Crystal	Space group	Method	Result
CGe2Si2	Imm2	PET-OMAD-S (machine-learned potential)	unit cell volume (20 atoms) 334.1 Å³; volume per atom 16.70 Å³
RuOCl2	Immm, no. 71	r2SCAN+D3(BJ)	unit cell volume (8 atoms) 146.5 Å³
Pb4Sn2P2O13	Imm2, no. 44	SevenNet-l3i5 (machine-learned potential)	unit cell volume (Z = 2) 545.8 Å³
Y8FeGa2	C2/m, no. 12	PBEsol	unit cell volume (Z = 2) 551.8 Å³
LaFe2CoC	P4/mmm, no. 123	r2SCAN+rVV10	unit cell volume (Z = 1) 69.22 Å³; volume per atom 13.84 Å³
P-AuBr	-	r2SCAN+rVV10	unit cell volume (Z = 4) 217.7 Å³; volume per atom 27.21 Å³
Cd2Sn2AsBiSb2	C2	PBEsol	unit cell volume (16 atoms) 531.9 Å³; volume per atom 33.25 Å³
CaY2Se4	I-42d, no. 122	r2SCAN+rVV10	unit cell volume (28 atoms) 663.6 Å³; volume per atom 23.70 Å³
marcasite-type FeSe2	-	r2SCAN+rVV10	unit cell volume (Z = 2) 97.83 Å³; volume per atom 16.30 Å³
SrMg2PtGa	I4mm, no. 107	PBEsol	unit cell volume 225.4 Å³; number of formula units Z 2
Fe2O3	R-3c, no. 167	PBEsol	unit cell volume (hexagonal axes) 254.0 Å³; number of atoms in the cell 30
Ti4IrAu	P4/mmm	vdW-DF2	unit cell volume (Z = 1) 104.1 Å³; volume per atom 17.34 Å³
CaY2ZrO6	R3, no. 146	MACE-MPA-0+D3(BJ) (machine-learned potential)	unit cell volume (hexagonal axes) 427.2 Å³; number of formula units Z 3; volume per atom 14.24 Å³
Fe2CoPd	P4/mmm, no. 123	EAM (force field)	unit cell volume 49.50 Å³; number of formula units Z 1
TiGeO4	P21/c, no. 14	MACE-MPA-0 (machine-learned potential)	unit cell volume (12 atoms) 122.2 Å³
ZrGaSi	P-6m2	PBEsol	unit cell volume 50.24 Å³; number of formula units Z 1